First-principles data

Within LAK, NaTiSe2 (C2/c) (remark: another spin order may be lower) is found to have a net moment of 1.0 μB/formula unit.